compound & symmetry & case & measured & theory & remark & result \\
\hline
LaIr4B4 & P42/n & - & - & r²SCAN + SOC & The undoped crystal's own electrons and holes change the coefficient by 10 μV/K or more up to 10²¹ per cm³ at 300 K, up to 10²¹ at 600 K and up to 10²¹ at 900 K, and the second set's often at heavier doping and lower temperature too. Those values, of which some even have their sign reversed, hang on the overlap, and on giving electrons and holes the same relaxation time. r2SCAN can close a real gap. HSE06 gives these bands no gap & undoped Seebeck coefficient at 300 K in the density-of-states scattering model 7 uV/K; undoped Seebeck coefficient at 600 K in the density-of-states scattering model 11 uV/K; undoped Seebeck coefficient at 900 K in the density-of-states scattering model 6 uV/K \\
Sc6NiP2 & P-62m & - & - & r2SCAN & - & interband imaginary permittivity ε″ at 3 eV 10; interband imaginary permittivity ε″ at 5 eV 8.5 \\
Y2Rh4In3 & P-3m1 & - & - & PET-OMat-S (machine-learned potential) & - & stiffness matrix element C11 178.3 GPa; stiffness matrix element C12 93.90 GPa; stiffness matrix element C13 64.79 GPa; stiffness matrix element C33 176.9 GPa; stiffness matrix element C44 -27.20 GPa \\
Sc6FeTe2 & P-62m & - & - & r2SCAN & - & mass density 4.86 g/cm3; signed distance to the hull of all other phases (positive above) -5 meV/atom; cohesive energy per atom 4.36 eV atom⁻¹; density of states at the Fermi energy 0.85 per eV per atom \\
CaLaMnFeO6 & Pc & - & - & r²SCAN+U shifted to the HSE06 gap & - & direct optical absorption onset E_onset at 1 μm⁻¹ 3.29 eV; calculated absorption onset relative to the band gap 0.68 eV; direct optical absorption onset E_onset at 10 μm⁻¹ 3.33 eV; 589 nm absorption coefficient due to k-conserving transitions 0.00 per μm; ideal solar conversion efficiency of a 0.5 micron thick PV cell without phonon-assisted absorption 1.8 % \\
Ta2GaC(0001) [P63/mmc]/CuGaS2(101) [I-42d] interface & - & - & - & r²SCAN+rVV10 & - & shortest nearest-neighbor distance across the interface 2.45 angstrom; interfacial dipole shift -0.352 eV \\
T-YTaO4 & I41/a & Y on Ta's site & - & r²SCAN with HSE06 band edges & further charges may be stable & (0/-) CTL above the VBM 1.17 eV; (0/-) CTL below the CBM 4.88 eV; (-/2-) CTL above the VBM 1.22 eV; (-/2-) CTL below the CBM 4.83 eV \\
MnTaO4 & C2/m & calculated at 600 K & - & r²SCAN+U & - & 50% quantile of the κ_L-weighted phonon frequency distribution for a 100 nm grain size 80 cm-1; 90% quantile of the κ_L-weighted phonon frequency distribution for a 100 nm grain size 331 cm-1 \\
Na2PdCl5 & Cmcm & - & - & r²SCAN+rVV10 & - & Pd 4d contribution to N(E_F) in states per eV per Pd atom 0.26; Cl 3p contribution to N(E_F) in states per eV per Cl atom 0.063 \\
BaIn2Se4 & Fddd & Mg_In, Wyckoff position 32h (0.09, 0.3, 0.25), at the chemical potential limit most favourable to the defect & - & r²SCAN+rVV10 with HSE06 band edges & further charges may be stable & formation energy in the 0 charge state with the Fermi level at the valence band maximum 1.08 eV; formation energy in the -1 charge state with the Fermi level at the valence band maximum 1.63 eV \\
AlAs1−xPx (x = 0.6875)/InxGa1−xP (x = 0.4375) heterojunction, pseudomorphic on GaAs(001) & - & - & - & HSE06 + SOC & - & barrier height for electrons going from AlAs0.3125P0.6875 to In0.4375Ga0.5625P 0.378 eV; barrier height for holes going from AlAs0.3125P0.6875 to In0.4375Ga0.5625P -0.304 eV; calculated band gap of AlAs0.3125P0.6875 1.880 eV; calculated band gap of In0.4375Ga0.5625P 1.955 eV \\
Sr4Zn & I4/mmm & - & - & LDA & - & electronic density of states near the Fermi level (within about 0.2 eV) 0.791 states/eV per atom \\
PbHfSe3 & Amm2 & - & - & r2SCAN & - & photon energy at which the absorption coefficient reaches 10 μm⁻¹ 1.918 eV; reflectance (589 nm) 43.54 %; 589 nm refractive index 4.551; 589 nm extinction coefficient 1.195; 193 nm refractive index 1.251 \\
C20H8F12N2O8Ru2 & P-1 & - & - & r²SCAN+rVV10 & - & magnetization M 0.00 μB per atom \\
BaZn2Sn2 & P4/nmm & - & - & r2SCAN & - & ρ(300 K) 21.0 μΩ·cm \\
Rb2TlP7 & P1 & (0 0 1) surface plane & - & r²SCAN+rVV10 & perhaps lowered by a distortion & γ_surf 0.38 J/m2 \\
HfCo4As2 & P42/mnm & - & - & r2SCAN & - & magnitude of m_s(Co) with SOC 1.52 μB \\
CuAuGa2 & Imm2 & - & - & r2SCAN & - & number of electrons in occupied 3d states per Cu atom 9.7; occupied Cu 3d band centre relative to E_F -3.48 eV; number of electrons in occupied 5d states per Au atom 9.6; occupied Au 5d band centre relative to E_F -5.41 eV; number of electrons in occupied 4s states per Ga atom 1.2; occupied Ga 4s band centre relative to E_F -6.71 eV \\
delta′-NbN & - & uniaxial strain ε = +0.8% along [0001] & - & r2SCAN & without LO-TO splitting & highest-frequency Γ mode without LO–TO splitting 656 cm-1 \\
NaTmF4 & P3 & - & - & r2SCAN & - & incompressibility 93 GPa \\
PaTaVO6 & P-31c & - & - & r²SCAN+U & - & shortest Ta–O distance 1.99 angstrom; shortest Pa–O distance 2.19 angstrom; shortest V–O distance 2.23 angstrom \\
CuS2 & R3m & - & CuS2 (pyrite type, Pa-3): density = 4.24 g/cm³ & rev-vdW-DF2 & - & mass density 3.54 g/cm3; signed distance to the hull of all other phases (positive above) 270 meV/atom; density of states at the Fermi energy 0.54 per eV per atom \\
R-3m CaCN2(01-12) on Fm-3m CaF2(110) & - & - & - & r²SCAN+rVV10 & - & work of separation W_sep 1.17 J/m2; shortest nearest-neighbor distance across the interface 2.46 angstrom; interfacial dipole shift 1.24 eV \\
CuAlTeSe & Cc & holes & - & HSE06 + SOC & - & (S²σ/τ)_max at T = 300 K 8.0 ×10¹⁰ W/(m K² s); (S²σ/τ)_max at T = 600 K 28 ×10¹⁰ W/(m K² s); (S²σ/τ)_max at T = 900 K 48 ×10¹⁰ W/(m K² s) \\
NbSnS2Se2 & P-3m1 & - & - & HSE06+D3(BJ) & - & formation energy -0.75 eV atom⁻¹ \\
ScTlGeBr6 & P312 & In_Tl, substitution level 1/6 & - & PBEsol & - & energy of substitution 0.42 eV \\
Li5Ti2V3O10 & P-1 & - & - & r²SCAN+U & - & calculated E_g^dir 0.94 eV \\
triclinic CaGe2O5 & - & - & - & r2SCAN & - & mean Bader charge on calcium atoms 1.63 e; mean Bader charge on germanium atoms 2.52 e; mean Bader charge on oxygen atoms -1.34 e \\
NiAgC4N4 & Cmcm & - & - & PBEsol+SOC & - & largest atomic spin magnetic moment 0.000 μB \\
CaMnSi & P4/nmm & - & - & r2SCAN & - & Pugh ratio (K/G) 1.28; P-wave velocity V_P 6.02 km/s; shear sound velocity 3.72 km/s; average elastic wave velocity v_m 4.11 km/s; T_D 445 K; κ_L,min 0.99 W m⁻¹ K⁻¹ \\
AgBi3Se5 & C2/m & - & - & r²SCAN+rVV10 & - & hole mass along the b-axis 0.37 m₀; hole effective mass at 21° from the a* axis 0.46 m₀; m*_h (15° off [10−1]) 1.1 m₀ \\
CsMoP2O7 & P21/c & - & - & r²SCAN+U & - & Pugh ratio (K/G) 1.63; P-wave velocity V_P 5.22 km/s; shear sound velocity 3.03 km/s; average elastic wave velocity v_m 3.37 km/s; T_D 405 K; κ_L,min 1.0 W m⁻¹ K⁻¹ \\